First-principles data

formula, space group, functional, result
L21 Ru2MnGe, -, PBE+D3, cell volume (Z = 4) 210.2 Å³
MgZnHF3, "Cmcm, no. 63", PET-MAD-S 1.6 (machine-learned potential), cell volume (Z = 4) 257.3 Å³
arsenic trioxide, "R3c, no. 161", r2SCAN meta-GGA, "cell volume (hexagonal axes, Z = 12) 927.0 Å³"
SrPaNb2O8, I-4, r2SCAN meta-GGA, cell volume 326.4 Å³; number of formula units Z 2; volume per atom 13.60 Å³
Ca5Pd, "P-62m, no. 189", revTPSS, cell volume 196.8 Å³; number of formula units Z 1
RhCu2Al4, "Cmmm, no. 65", vdW-DF3-opt1, cell volume (14 atoms) 199.0 Å³
AgAlTiSe4, "I-4, no. 82", DFT-LDA, cell volume (Z = 2) 335.4 Å³
ScTiNi2, "P4/mmm, no. 123", r2SCAN+rVV10, cell volume (Z = 1) 57.73 Å³; volume per atom 14.43 Å³
InZnRhO4, "Imma, no. 74", HSE06 hybrid DFT, cell volume (Z = 4) 330.2 Å³
MgCd2HgSe4, "P3m1, no. 156", TM, cell volume 224.3 Å³; number of formula units Z 1
Mn3Co2Ni, "P4/mmm, no. 123", SevenNet-l3i5 (machine-learned potential), cell volume (6 atoms) 72.68 Å³; volume per atom 12.11 Å³
Rb3Ca2Br7, "I4/mmm, no. 139", r2SCAN+rVV10, cell volume (24 atoms) 884.9 Å³
BeZnS2, Pmc21, DFT (PBEsol), cell volume (8 atoms) 132.4 Å³; volume per atom 16.55 Å³
Ga4Al2N4SbP, Cm, HSE06 hybrid DFT, cell volume (24 atoms) 350.1 Å³
corundum-type Co4Nb2O9, -, r2SCAN+U, cell volume (Z = 2) 327.9 Å³
β-thorium tetrachloride, -, CHGNet 0.3.0 (machine-learned potential), cell volume 591.2 Å³; number of atoms in the cell 20
MnO, I-4m2, r2SCAN+rVV10, cell volume 50.40 Å³; number of atoms in the cell 4; volume per atom 12.60 Å³
Cd4SSe2Te, Cm, HSE06 hybrid DFT, cell volume 472.2 Å³; number of atoms in the cell 16
Cd3MgS2Se2, P3m1, DFT (PBEsol), cell volume 207.1 Å³; number of formula units Z 1
Ta3TiW4, "Cmmm, no. 65", DFT (PBEsol), cell volume 260.6 Å³; number of formula units Z 2
PdCrO4, I41md, DFT (PBEsol), cell volume (24 atoms) 237.4 Å³
RhOF, "Pmn2_1, no. 31", r2SCAN meta-GGA, cell volume (6 atoms) 66.78 Å³
indium, "Im-3m, no. 229", r2SCAN+rVV10, cell volume (2 atoms) 52.23 Å³
CuNb2S5O, "P1, no. 1", optPBE-vdW, cell volume (9 atoms) 193.9 Å³; volume per atom 21.55 Å³